Calculated properties

Sr2Mn2O5 [No. 55], evaluated at temperature T = 300 K by r²SCAN+U => median phonon mean free path for heat conduction 20 nm, median vg (heat carriers) 3.4 km s⁻¹, median phonon lifetime (heat-carrying modes) 5.8 ps
Sc2CoAg [No. 123] by r²SCAN with spin–orbit coupling => magnetic anisotropy energy density -0.21 MJ/m³, MAE -0.094 meV per magnetic atom